Computed values

When InGa2AlAs4 (I-42m) is calculated with hybrid DFT (HSE06), the net magnetic moment is 0.00 μB per formula unit. We ran r²SCAN+rVV10 on Ag2Ti2VO6(PO4) (C2) and found that its net magnetic moment is 0.00 μB per formula unit.